Calculated properties

Q: What does r2SCAN+rVV10 give for orthorhombic NiAuO2(NO3) (Pbca)?
A: The net magnetic moment is 0.00 μB/formula unit.

Task: estimate the PBE result for orthorhombic Ca2Mn2SiGe3 (Immm) (remark: another spin order may be lower).
Answer: net magnetic moment 5.94 μB/formula unit

Q: What does r2SCANh give for orthorhombic AgZrNS (Pmn21)?
A: The net magnetic moment is 0.00 μB/formula unit.

Q: What does PBEsol give for tetragonal Ba2VNiO6 (barium vanadium nickel oxide) (P4/mmm) (remark: another spin order may be lower)?
A: The net magnetic moment is 1.58 μB/formula unit.

Q: What does r2SCAN+D3 give for CsOs2O6 (Fd-3m) (remark: in its own antiferromagnetic order)?
A: The net magnetic moment is 0.00 μB/formula unit.

Q: What does r2SCAN+rVV10 give for monoclinic CsGa2I7 (cesium gallium iodide) (C2)?
A: The net magnetic moment is 0.00 μB/formula unit.

Task: estimate the r2SCAN result for hexagonal Ni3Pt3Ge2Si (P-62m).
Answer: net magnetic moment 0.00 μB/formula unit

Task: estimate the r2SCAN result for rhombohedral Pt-Ni-Cu compound PtNiCu3 (R3m) (remark: another spin order may be lower).
Answer: net magnetic moment 0.73 μB/formula unit

Task: estimate the r2SCAN+rVV10 result for tetragonal MnCrN2 (manganese chromium nitride) (I-42d).
Answer: net magnetic moment 0.00 μB/formula unit

Q: What does LDA give for trigonal Fe-Pd-Co-Ni compound Fe2PdCo3Ni3 (P31m) (remark: another spin order may be lower)?
A: The net magnetic moment is 12.17 μB/formula unit.

Task: estimate the r2SCAN result for Sr2C2S (C2/m).
Answer: net magnetic moment 0.00 μB/formula unit

Task: estimate the PBE result for cubic NbV3In2B (niobium vanadium indium boride) (Fd-3m).
Answer: net magnetic moment 0.00 μB/formula unit